Simulation summary

formula & symmetry & case & functional & remark & result \\
\hline
ordered Mg₀.₂Cd₀.₈S₀.₄Se₀.₆ & R3m & [0001] axis strained by -4.5%, remaining dimensions unchanged & r2SCAN & - & energy relative to the unstrained cell 15.22 meV/atom; uniaxial stress, positive in tension -4.057 GPa \\
α-PbO2-type SnO2 & Pbcn & +2.4% biaxial strain in the (001) plane & rigid-ion Morse (force field) & - & energy relative to the unstrained cell 15.29 meV/atom; mean in-plane stress, positive in tension 8.242 GPa \\
ordered Mg₀.₂₅Hg₀.₁₂₅Zn₀.₆₂₅Se & P3m1 & [112̄0] axis strained by +3%, remaining dimensions unchanged & SevenNet-0 (machine-learned potential) & - & energy relative to the unstrained cell 5.094 meV/atom; uniaxial stress, positive in tension 2.134 GPa \\
Mn₂Ga₃ & P3̄m1 & biaxially strained by -2.4% in the (0001) plane & LDA & - & energy relative to the unstrained cell 19.25 meV/atom; mean in-plane stress, positive in tension -9.861 GPa \\
chalcopyrite CdSnAs2 & I-42d & +3% uniaxial strain along [110] & r2SCAN & - & energy relative to the unstrained cell 5.175 meV/atom; uniaxial stress, positive in tension 1.927 GPa \\
Sc₂TiO & P6₃/mmc & (0001) in-plane biaxial strain of +2%, no out-of-plane cell relaxation & SevenNet-l3i5 (machine-learned potential) & - & energy relative to the unstrained cell 8.508 meV/atom; mean in-plane stress, positive in tension 4.111 GPa \\
ordered Mg₀.₂₅Hg₀.₇₅Se₀.₂₅Te₀.₇₅ & R3m & (0001) in-plane biaxial strain of +1.6%, no out-of-plane cell relaxation & PBEsol & - & energy relative to the unstrained cell 4.922 meV/atom; mean in-plane stress, positive in tension 1.446 GPa \\
BaFe₄O₇ & P6₃/m & [11̄00] axis strained by +2.25%, remaining dimensions unchanged & rigid-ion Morse (force field) & not the ground state & energy relative to the unstrained cell 4.082 meV/atom; uniaxial stress, positive in tension 4.427 GPa \\
ordered KLiSe₀.₅Te₀.₅ & P4mm & [110] axis strained by +2.4%, remaining dimensions unchanged & PET-OMat-S (machine-learned potential) & - & energy relative to the unstrained cell 2.060 meV/atom; uniaxial stress, positive in tension 0.964 GPa \\
Bi₈Te₃ & R3̄m & biaxially strained by -0.5% in the (0001) plane & r2SCAN & - & energy relative to the unstrained cell 0.364 meV/atom; mean in-plane stress, positive in tension -0.319 GPa \\
ordered Sn₀.₃₇₅Ge₀.₆₂₅ & Cm & biaxially strained by +3% in the (001) plane & GFN1-xTB (tight binding) & - & energy relative to the unstrained cell 13.85 meV/atom; mean in-plane stress, positive in tension 2.599 GPa \\
Sr₃Ga₃Ge₂SbO₁₄ & P321 & biaxially strained by -1.5% in the (0001) plane & r2SCAN & - & energy relative to the unstrained cell 3.367 meV/atom; mean in-plane stress, positive in tension -2.719 GPa \\